| Crystal | Space group | Functional | Remark | Result |
|---|---|---|---|---|
| Ni4SeTe3 | No. 99 | LDA | - | unit cell volume 148.9 Å³; number of atoms in the cell 8 |
| BaSrZnN2 | No. 107 | r²SCAN | - | volume of the unit cell 209.1 Å³; number of formula units Z 2 |
| stannite Cu2MgSnS4 | - | r²SCAN | - | unit cell volume 329.8 Å³; number of atoms in the cell 16; volume per atom 20.61 Å³ |
| Mo4W2Si3 | No. 5 | PET-OMat-S (machine-learned potential) | - | cell volume (18 atoms) 323.3 Å³ |
| Ba2Tl3Ga | No. 8 | r²SCAN | - | volume of the unit cell (12 atoms) 386.5 Å³ |
| Mn2Co3O8 | No. 64 | PBE+U | - | cell volume 538.2 Å³; number of formula units Z 4 |
| Cu3Au-type TiIr3 | - | optB88-vdW | - | volume of the conventional unit cell 58.52 Å³; number of formula units Z 1; volume per atom 14.63 Å³ |
| Hg8N4I3Cl | No. 164 | r²SCAN | - | cell volume V (16 atoms) 448.7 Å³; volume per atom 28.04 Å³ |
| CdNbAu2 | P4/mmm | optB86b-vdW | - | unit-cell volume 72.08 Å³; number of atoms in the cell 4 |
| CdPb | No. 187 | PBE+D3(BJ)+SOC | - | conventional cell volume 53.45 Å³; number of formula units Z 1; volume per atom 26.73 Å³ |
| cubic BaTiO3 | Pm-3m | PET-OMat-S (machine-learned potential) | - | cell volume V (5 atoms) 65.61 Å³ |
| CsAu5Te3 | No. 11 | r²SCAN+rVV10 | - | cell volume (18 atoms) 560.5 Å³ |
| Y2Zn6In | P-3m1 | PET-MAD-S 1.6 (machine-learned potential) | - | volume of the unit cell (9 atoms) 167.0 Å³ |
| half-Heusler NbIrGe | - | r²SCAN+SOC | - | cell volume (12 atoms) 216.3 Å³; volume per atom 18.02 Å³ |
| Ba3Ta2O8 | No. 166 | MS-B86bl | - | conventional cell volume (hexagonal axes) 706.4 Å³; number of atoms in the cell 39; volume per atom 18.11 Å³ |
| FrPtF6 | No. 166 | PET-MAD-S 1.6 (machine-learned potential) | doubtful: it relaxed to a cell whose proportions differ from the given one's by over 8% | unit cell volume (hexagonal axes) 443.2 Å³; number of formula units Z 3; volume per atom 18.47 Å³ |
| ZrTa | Cmmm | PET-OMAD-S (machine-learned potential) | - | unit cell volume (Z = 2) 77.27 Å³ |
| Ba2Au4GeSb3 | P-4m2 | r²SCAN+rVV10 | - | conventional cell volume 253.4 Å³; number of atoms in the cell 10; volume per atom 25.34 Å³ |
| CH2N4 | No. 1 | HSE06+D3 | - | unit-cell volume (7 atoms) 73.33 Å³ |
| XeF4 | No. 87 | rVV10 | - | volume of the conventional unit cell 156.9 Å³; number of atoms in the cell 10 |
| In3P2As | No. 44 | LDA | - | volume of the unit cell (12 atoms) 309.3 Å³ |
| WP2 | No. 12 | PET-OMAD-S (machine-learned potential) | - | unit-cell volume 173.7 Å³; number of atoms in the cell 12 |
| Zr3CuAl3Si2 | No. 189 | r²SCAN | - | volume of the unit cell (Z = 1) 149.0 Å³; volume per atom 16.56 Å³ |
| Pb3ZrTiRuO9 | No. 38 | r²SCAN+rVV10 | - | volume of the conventional unit cell (Z = 2) 390.5 Å³; volume per atom 13.02 Å³ |
| In4GaAs5 | Imm2 | MACE-MPA-0+D3(BJ) (machine-learned potential) | - | unit cell volume 551.1 Å³; number of formula units Z 2 |
| hexagonal TiB2 | - | SevenNet-0 (machine-learned potential) | - | volume of the unit cell 25.77 Å³; number of formula units Z 1 |
| CrRh2Ni9 | No. 123 | r²SCAN | - | unit-cell volume 136.9 Å³; number of atoms in the cell 12 |
| Li3LaAs2 | No. 164 | SevenNet-l3i5 (machine-learned potential) | - | unit cell volume 116.3 Å³; number of atoms in the cell 6 |
| FeSi-type RuGe | - | PBEsol | - | unit cell volume (8 atoms) 113.8 Å³ |
| Cd2GeO4 | No. 63 | r²SCAN+rVV10 | - | unit cell volume (28 atoms) 369.6 Å³ |
| Sc3Ni2Cd | No. 123 | HSE06 | - | conventional cell volume (Z = 1) 107.1 Å³; volume per atom 17.86 Å³ |
| zircon-type HoVO4 | - | revTPSS | - | unit cell volume 317.5 Å³; number of formula units Z 4 |